First-principles data

Formula  Symmetry  Theory  Result
Hf3TiSe8  #166  BEEF-vdW  conventional cell volume (hexagonal axes) 981.0 Å³; number of atoms in the cell 36; volume per atom 27.25 Å³
Nb2CN  #38  PBEsol  conventional cell volume 278.7 Å³; number of atoms in the cell 24